Calculated properties

## tetragonal Pb5Se2Te3 in I4/mmm, #139
PET-OMat-S (machine-learned potential) results
unit cell volume (20 atoms): 666.6 Å³

## orthorhombic LaMg5Pd2 in Immm, #71
r2SCAN meta-GGA results
unit cell volume (Z = 2): 353.3 Å³

## orthorhombic Hg4S3Se in Pmn2_1, #31
r2SCAN+rVV10 results
unit cell volume: 422.9 Å³
number of atoms in the cell: 16

## tetragonal manganese disilicide in I4/mcm, #140
revTPSS results
unit cell volume (Z = 4): 145.9 Å³

## stannite-type copper zinc tin sulfide
DFT (PBEsol) results
unit cell volume: 311.0 Å³
number of atoms in the cell: 16

## Y2RuPd in Fm-3m
r2SCAN meta-GGA results
unit cell volume: 325.8 Å³
number of formula units Z: 4

## B19 IrW in Pmma, #51
DFT (PBE) results
unit cell volume: 60.59 Å³
number of formula units Z: 2

## tetragonal Ca2Ga3Ir4Zn in P-4m2, #115
DFT (PBEsol) results
unit cell volume (10 atoms): 177.4 Å³